Calculated properties

Crystal, Space group, Functional, Remark, Result
SnIn2AgAu4, Pmm2, PET-OMat-S (machine-learned potential), -, volume of the conventional unit cell (8 atoms) 170.9 Å³
MoWSeS3, P3m1, r2SCAN+rVV10, -, cell volume V 224.4 Å³; number of formula units Z 2
PdMn, R-3m, PET-OMat-S (machine-learned potential), not the ground state, unit cell volume (hexagonal axes) 90.89 Å³; number of formula units Z 3
Sn4NiCu, P4/mmm, BEEF-vdW, -, unit cell volume 134.6 Å³; number of formula units Z 1; volume per atom 22.43 Å³
Ga2NAs, P-4m2, DFT-r2SCAN, -, unit cell volume 65.76 Å³; number of formula units Z 1
CuErS2, Pnma, r2SCAN+rVV10, -, unit-cell volume (Z = 4) 318.7 Å³; volume per atom 19.92 Å³
PtSn2TiSe8, Cm, r2SCAN+rVV10, -, volume of the conventional unit cell 577.7 Å³; number of formula units Z 2
ferroelectric LiNbO3, R3c, DFT-PBE, -, "cell volume V (hexagonal axes, Z = 6) 326.9 Å³"
PtMgLiAs, F-43m, DFT-HSE06, -, conventional cell volume (Z = 4) 242.3 Å³
Ga2Ba6N6H3F, P-1, SCAN, -, volume of the unit cell (18 atoms) 329.6 Å³
AuCaBa2, R3m, DFT-PBEsol, -, "cell volume (hexagonal axes, Z = 3) 534.5 Å³"
wurtzite MgTe, P63mc, PET-MAD-S 1.6 (machine-learned potential), -, volume of the conventional unit cell (Z = 2) 135.3 Å³
NaLu3O4Cl2, Cmcm, DFT-PBE, -, unit cell volume (Z = 4) 759.6 Å³
ZrRb2Cl4Br2, I4/mmm, GAM, -, unit cell volume (Z = 2) 587.1 Å³; volume per atom 32.62 Å³
SrBa2NSb, P4/mmm, DFT-HSE06, -, cell volume V 158.2 Å³; number of formula units Z 1
WTa5, Cmmm, DFT-PBEsol, -, volume of the conventional unit cell 207.3 Å³; number of atoms in the cell 12; volume per atom 17.27 Å³
SrSnGe, Cmcm, DFT-r2SCAN, -, cell volume (Z = 4) 355.6 Å³; volume per atom 29.63 Å³
K2PdBi2, Cmcm, r2SCAN+rVV10, -, unit cell volume 642.2 Å³; number of atoms in the cell 20
AuFe2Zr3, P4/mmm, EAM (force field), -, volume of the unit cell (6 atoms) 105.5 Å³; volume per atom 17.59 Å³
In2GaAlO4, P312, DFT-PBE, -, unit-cell volume (24 atoms) 304.1 Å³
ZrNd3Sb5, P63/mcm, r2SCAN+rVV10, -, conventional cell volume (Z = 2) 491.9 Å³
Ti3Se2, I4/mmm, HSE06+D3(BJ), -, volume of the conventional unit cell (10 atoms) 167.7 Å³
Ni3Ti-type Pd3Zr, -, DFT-r2SCAN, -, conventional cell volume (Z = 4) 256.6 Å³
AlGaCu2O4, P-3m1, PBE+D3(BJ), -, unit cell volume 85.16 Å³; number of atoms in the cell 8